Simulation summary

Ni3Cu (I4/mmm)
functional: PBE
density: 8.95 g cm⁻³
E_hull (compound itself excluded from the hull): 30 meV/atom
cohesive energy: 4.42 eV atom⁻¹
D(E_F): 1.20 per eV per atom

Cs6Ge3Br2Cl10 (Cm, No. 8)
functional: r2SCAN+rVV10
density: 3.47 g cm⁻³
E_hull (compound itself excluded from the hull): 28 meV/atom
cohesive energy: 3.30 eV atom⁻¹

LaRh4Sb12 (Im-3, No. 204)
functional: r2SCAN
density: 8.06 g cm⁻³
E_hull (compound itself excluded from the hull): 86 meV/atom
cohesive energy: 3.80 eV atom⁻¹
D(E_F): 0.71 per eV per atom

LaRu2Si2 (I4/mmm, No. 139)
functional: r2SCAN+rVV10
density: 7.46 g cm⁻³
E_hull (compound itself excluded from the hull): -107 meV/atom
cohesive energy: 6.39 eV atom⁻¹
D(E_F): 0.38 per eV per atom

Pt5ZnSi (P4/mmm, No. 123)
functional: r2SCAN
density: 16.73 g cm⁻³
cohesive energy: 5.46 eV atom⁻¹
D(E_F): 0.60 per eV per atom

RbVN2 (Cmce, No. 64)
functional: r2SCAN
density: 3.68 g cm⁻³
E_hull (compound itself excluded from the hull): 18 meV/atom
cohesive energy: 4.68 eV atom⁻¹

Nb2Ni3Sb3 (Imm2)
functional: r2SCAN
density: 7.86 g cm⁻³
cohesive energy: 4.65 eV atom⁻¹
D(E_F): 0.59 per eV per atom

VTc3O8Cl4 (Pm, No. 6)
functional: r2SCAN+rVV10
density: 3.20 g cm⁻³
cohesive energy: 4.85 eV atom⁻¹
D(E_F): 0.315 per eV per atom

PrRhIn (P-62m, No. 189), no spin
functional: PBE
density: 8.57 g cm⁻³
D(E_F): 0.80 per eV per atom

Fe2P-type Mn2P
functional: r2SCAN
density: 6.37 g cm⁻³
cohesive energy: 3.82 eV atom⁻¹
experimental value: density = 6.32 g/cm³ (Fe2P type)

NaCl-type VH
functional: r2SCAN
density: 5.72 g cm⁻³
E_hull (compound itself excluded from the hull): 51 meV/atom
cohesive energy: 3.70 eV atom⁻¹
D(E_F): 0.78 per eV per atom
experimental value: VH (phase not stated): density = 5.4 g/cm³

Cs2LiThBr6 (R-3m, No. 166)
functional: r2SCAN+rVV10
density: 4.71 g cm⁻³
E_hull (compound itself excluded from the hull): 106 meV/atom
cohesive energy: 3.70 eV atom⁻¹

MnCuGe (P6_3mc, No. 186)
functional: r2SCAN
density: 7.20 g cm⁻³
cohesive energy: 3.75 eV atom⁻¹
D(E_F): 0.28 per eV per atom

TmIr3B2 (P6/mmm, No. 191)
functional: PBE
density: 15.83 g cm⁻³
E_hull (compound itself excluded from the hull): -39 meV/atom
D(E_F): 0.29 per eV per atom

AlBr2F (Cmc2_1, No. 36)
functional: r2SCAN
density: 2.46 g cm⁻³
E_hull (compound itself excluded from the hull): 64 meV/atom
cohesive energy: 3.84 eV atom⁻¹

TbRu2Si2 (I4/mmm, No. 139)
functional: PBE
density: 8.25 g cm⁻³
E_hull (compound itself excluded from the hull): -153 meV/atom
D(E_F): 0.48 per eV per atom